DFT results

BaSrAl2Ge2 [P-3m1, trigonal] / r2SCAN / R at λ = 450 nm: 39 % / R at λ = 550 nm: 42 % / R at λ = 633 nm: 37 % / R at λ = 650 nm: 35 %
CO2 [P42/mnm], at 0.5 GPa / PBEsol+D3 / electron band mass: 0.75 m₀
C4H6FO6Tb [C2/m, monoclinic] / r2SCAN and r2SCAN+rVV10 (remark: has imaginary modes) / high-frequency dielectric constant: 2.59 / real part of the refractive index: 1.61 / Δn: 0.175 / reflectivity below the band gap: 0.055 / optical polarizability: 14.1 Å³ per formula unit / maximum polar-mode LO frequency ωLO: 3538 cm⁻¹
Rb2CrI5 [Cm, monoclinic] / r2SCAN+U+rVV10 / conduction-band density-of-states effective mass: 3.1 m₀ / electron effective density of states (Nc) at 300 K: 1.3e+20 cm^-3 / gap to the next-higher conduction band in the same spin channel: 0.74 eV / effective mass of holes: 0.98 m₀ / hole DOS mass mdh: 3.3 m₀ / NV (300 K): 1.5e+20 cm^-3
NbPt [P4/mmm, tetragonal] / HSE06 / average volume per atom: 16.0 Å³ per atom
NiPNO5 [Pmn2_1, orthorhombic] / r2SCAN+U+rVV10 / average nickel spin moment with its induced spin polarisation included: 2 Bohr magnetons
Ca3In2As4 [Pnnm, orthorhombic], magnesium-on-indium substitution / r2SCAN+rVV10 with HSE06 band edges / (0/-1) level relative to the valence band maximum: 0.01 eV / (0/-1) level's depth below the conduction band minimum: 0.86 eV
Hf5Te4 [I4/m] / r2SCAN / stiffness coefficient c11: 119 GPa / stiffness coefficient c12: 64.8 GPa / stiffness coefficient c13: 66.4 GPa / stiffness coefficient c33: 116 GPa / stiffness coefficient c44: 54.5 GPa / stiffness coefficient c66: 38.1 GPa
Ca3PI3 [I4_132, cubic] / r2SCAN+rVV10 / shortest Ca–P bond length: 2.87 Å / shortest Ca–I bond length: 3.15 Å
C3H9N9O2 [P2_1, monoclinic] / r2SCAN+rVV10 shifted to the HSE06 gap / lowest photon energy with direct absorption coefficient α_dir ≥ 1 μm⁻¹: 4.55 eV / calculated absorption onset relative to the band gap: 0.11 eV / lowest photon energy with direct absorption coefficient α_dir ≥ 10 μm⁻¹: 4.55 eV / 589 nm absorption coefficient due to k-conserving transitions: 0.00 per μm / ideal PCE at 0.5 μm absorber thickness (direct transitions only): 0.0 %
Ni2In on ZnO(0001) / r2SCAN with HSE06 band edges (remark: this method failed its lab check) / n-type SBH: 0.25 eV / p-type SBH: 2.24 eV
amorphous Si0.79Al0.21O1.55N0.23 / r2SCAN (remark: a learned potential made the glass) / static dielectric constant: 5.396
Y6Pt5Cu [Immm] / r2SCAN / (ρλ)_max (worst transport axis): 14.1 ×10⁻¹⁶ Ω m²
AgSnGeO5 [C2/c, monoclinic] / r2SCAN / largest spin magnetic moment in an atom-centered sphere: 0.45 Bohr magnetons
Ba3Sc2Bi4 [C2/m, monoclinic] / r2SCAN+rVV10 / ΔHf: -1.00 eV atom⁻¹
Ta2Si [I4/mcm, tetragonal], (332)-oriented surface / r2SCAN / WF: 4.31 eV
Fe2Al [I4/mmm, tetragonal] / r2SCAN / average Bader charge of Fe: -0.66 e / average Bader charge of Al: 1.32 e
Ba2SrFe2O6 [I4/mmm, tetragonal] / r2SCAN+U (remark: without LO-TO splitting) / ω_max(Γ): 583 cm⁻¹
AgTaO3 [R-3c, rhombohedral], vanadium-on-tantalum substitution / HSE06 / (+3/+2) level relative to the valence band maximum: 0.44 eV / (+3/+2) level's depth below the conduction band minimum: 2.93 eV / (+2/+1) level relative to the valence band maximum: 0.68 eV / (+2/+1) level's depth below the conduction band minimum: 2.69 eV / (+1/0) level relative to the valence band maximum: 0.69 eV / (+1/0) level's depth below the conduction band minimum: 2.68 eV
Ba2Cu2UTe5 [C2/m] / r2SCAN+rVV10 / electron effective mass at 10° from the normal to the ab plane: 1.2 m₀ / me* along b: 6.4 m₀ / effective mass mn* for electrons 10° away from the a axis: 9.2 m₀
NaLiAlF5 [C2/c] / r2SCAN / EFG Vzz (Na): 1.23 ×10²¹ V/m² / sodium electric field gradient (EFG) asymmetry parameter: 0.37 / magnitude of the Na quadrupole coupling constant: 3.10 MHz / highest nuclear quadrupole resonance frequency of sodium: 1.59 MHz / EFG Vzz (Li): 0.054 ×10²¹ V/m² / lithium electric field gradient (EFG) asymmetry parameter: 0.33
Sr6AgSi2 [Immm, orthorhombic] / r2SCAN / (ρλ)_max (worst transport axis): 94.7 ×10⁻¹⁶ Ω m² / transport spin polarization: -3 %
L12 LaTl3 [Pm-3m] / r2SCAN / electron–phonon coupling constant λ: 0.61 / proportion of the total e-ph coupling strength λ carried by the three lowest-lying branches: 31 % / superconducting Tc: 1.2 K / superconducting critical temperature Tc (anisotropic calculation): 1.3 K / critical temperature Tc estimated with McMillan's equation: 1.4 K / Allen–Dynes Tc: 1.4 K [measured: superconducting temperature 1.63 K (AuCu3 type)]
Cu3Co2AlO6 [P-3m1, trigonal] / r2SCAN+U / shear modulus μ: 77 GPa / Young's modulus E: 205 GPa